First-principles data

Formula & Symmetry & Functional & Remark & Result \\
\hline
MgZnSnO4 & Imma, No. 74 & r2SCAN+rVV10 & - & net magnetic moment 0.00 μB per formula unit \\
TaMo2CrO6 & R3, No. 146 & PBEsol+SOC & doubtful; another spin order may be lower & magnetic moment 0.81 μB per formula unit \\
RbN3 & C2/m, No. 12 & r2SCAN & - & magnetic moment 0.00 μB per formula unit \\
YCo3B2 & P6/mmm & r2SCAN & in its own antiferromagnetic order & total spin moment per formula unit 0.00 μB \\
Mn2CrSn & F-43m, No. 216 & optB88-vdW & doubtful; another spin order may be lower & net moment 3.02 μB/formula unit \\
TiMo3 & Immm, No. 71 & r2SCAN & - & magnetic moment 0.00 μB/formula unit \\
RbCaBi & P4/nmm & r2SCAN+rVV10 & - & magnetic moment 0.00 μB/formula unit \\
Mn15IrO48Cl16 & Pm, No. 6 & HSE06+D3 & - & net moment 2.00 μB/formula unit \\
Na2MnGe2Se6 & I4/mcm, No. 140 & vdW-DF3-opt2 & in its own antiferromagnetic order & total spin moment 0.00 μB/formula unit \\
CaCo2P2 & I4/mmm & r2SCAN+rVV10 & - & magnetic moment 1.40 μB/formula unit \\
Sr6PbFe4O10Br4Cl2 & Pmm2 & r2SCAN+U & - & net moment 0.00 μB/formula unit \\
TiPd7Pb2 & I4/mmm & r2SCAN & - & net moment 0.00 μB/formula unit \\
Ca2NiRh4B4 & Fmmm & r2SCAN & - & magnetic moment 0.00 μB per formula unit \\
FeCu4S4 & I-42m, No. 121 & r2SCAN+rVV10 & - & net moment per formula unit 4.00 μB \\
K2Pt5Br12 & P-1 & r2SCAN+rVV10 & - & total spin moment 0.00 μB/formula unit \\
PbSn2Te3 & P-3m1, No. 164 & r2SCAN+rVV10 & - & net magnetic moment per f.u. 0.00 μB \\
Ca2Cu3Si5 & P-4m2, No. 115 & r2SCAN & - & net moment 0.00 μB/formula unit \\
Sc2AlN3 & Imm2, No. 44 & r2SCAN & - & magnetic moment per formula unit 0.00 μB \\
USn & Pm-3m, No. 221 & r2SCAN & another spin order may be lower & magnetic moment 3.66 μB/formula unit \\
Sr5O3 & P4/nmm, No. 129 & r2SCAN & - & net moment per formula unit 0.12 μB \\
Cr2GaC & R-3m & WC & other calculations of this phase find no net moment & magnetic moment 1.69 μB per formula unit \\
MnSe & P-3m1, No. 164 & r2SCAN+rVV10 & - & net magnetic moment 0.00 μB per formula unit \\
CsPd3TlPb4 & Pmmm & r2SCAN & - & total spin moment 0.00 μB/formula unit \\
VWS3Se & P3m1, No. 156 & HSE06+D3(BJ) & another spin order may be lower & magnetic moment per formula unit 1.00 μB \\